Computed values

Compound, Symmetry, Functional, Remark, Result
CuFe6Cr2Te6, P-1, r2SCAN, -, unit cell volume 307.5 Å³; number of formula units Z 1
CaSc₂Pt₃, P4/mmm, PET-MAD-S 1.6 (machine-learned potential), -, unit cell volume (6 atoms) 113.3 Å³; volume per atom 18.89 Å³
SbF₃, Ama2, r²SCAN+D3(BJ), -, unit cell volume (Z = 4) 244.4 Å³
Zr₂Ge, I4/mmm, PET-OMat-S (machine-learned potential), -, unit cell volume 242.8 Å³; number of formula units Z 4; volume per atom 20.23 Å³
Pd₆Ag₂B, Fm3̄m, PET-MAD-S 1.6 (machine-learned potential), -, unit cell volume 531.5 Å³; number of formula units Z 4; volume per atom 14.76 Å³
TiSiC₂, P4̄m2, r2SCAN, -, unit cell volume 47.01 Å³; number of formula units Z 1; volume per atom 11.75 Å³
Ca₂₃ZrW₇PoO₄₈, P1̄, r2SCAN, -, unit cell volume (80 atoms) 1038 Å³
YRu₃AlSn, P6̄m2, HSE06, -, unit cell volume 107.5 Å³; number of formula units Z 1
Mg₃Y₄Bi, R3̄m, PET-MAD-S 1.6 (machine-learned potential), -, unit cell volume (hexagonal axes) 656.9 Å³; number of atoms in the cell 24; volume per atom 27.37 Å³
Nb2PdNiZn2In2, P-4m2, vdW-DF-cx, -, unit cell volume 129.6 Å³; number of atoms in the cell 8; volume per atom 16.20 Å³
alpha-N, Pa3̄, SevenNet-0+D3(BJ) (machine-learned potential), -, unit cell volume 178.1 Å³; number of atoms in the cell 8
RhSn2, I4/mcm, r2SCAN, -, unit cell volume (Z = 4) 236.4 Å³; volume per atom 19.70 Å³
NaSc(CO₃)₂, R3̄, r2SCAN, -, unit cell volume (hexagonal axes) 330.9 Å³; number of formula units Z 3
chalcopyrite CuInSe2, I-42d, SevenNet-l3i5 (machine-learned potential), -, unit cell volume (Z = 4) 406.2 Å³
MgZn₃O₄, Amm2, rigid-ion Morse (force field), -, unit cell volume 196.1 Å³; number of formula units Z 2
CaLaNi, Cmcm, HSE06, -, unit cell volume 357.9 Å³; number of formula units Z 4
VMo₂GeSi₅, Cm, PBEsol, -, unit cell volume (Z = 2) 240.3 Å³
Rb₂CaCl₂Br₂, I4/mmm, PBEsol, -, unit cell volume (14 atoms) 480.5 Å³
L12 CrCo₃, -, HISS, doubtful: the cell isn't fully relaxed, unit cell volume 51.06 Å³; number of atoms in the cell 4
SrTi₂O₅, Pnma, r²SCANh, -, unit cell volume 414.1 Å³; number of atoms in the cell 32
InGa2Al2Sb5, I-4m2, PET-OMat-S (machine-learned potential), -, unit cell volume (20 atoms) 626.9 Å³
CaV2O4, P1, r²SCAN+U, -, unit cell volume (Z = 6) 507.8 Å³; volume per atom 12.09 Å³
Cs3NaPb8O18, C2/m, r²SCAN+rVV10, -, unit cell volume 2065 Å³; number of formula units Z 4
Cs₄HfGeCl₁₂, R3̄m, PET-OMat-S (machine-learned potential), -, unit cell volume (hexagonal axes) 1822 Å³; number of atoms in the cell 54
YPdZn, Pnma, r²SCAN+rVV10, -, unit cell volume 229.8 Å³; number of atoms in the cell 12
Sr₂TiSnO₆, P4/mmm, PBE, -, unit cell volume 132.3 Å³; number of formula units Z 1
MgAl₂H₈, P3̄m1, SevenNet-0+D3(BJ) (machine-learned potential), -, unit cell volume 127.2 Å³; number of atoms in the cell 11; volume per atom 11.56 Å³
Ti₃Rh₆Fe₂Co, C2/m, PET-OMat-S (machine-learned potential), -, unit cell volume (24 atoms) 328.9 Å³
Ti₄NbCu₃, P4/mmm, MACE-MPA-0 (machine-learned potential), -, unit cell volume (Z = 1) 122.8 Å³
Ca2AlF7, Pnma, r2SCAN, -, unit cell volume (Z = 4) 510.8 Å³; volume per atom 12.77 Å³
AlB2-type ScB2, P6/mmm, "PET-MAD (a learned potential that was trained on r²SCAN), at its own relaxed structure and not DFT's", -, unit cell volume 30.12 Å³; number of formula units Z 1
Cu₉O₁₀, C2/m, r²SCAN+U+rVV10, -, unit cell volume (Z = 2) 400.9 Å³; volume per atom 10.55 Å³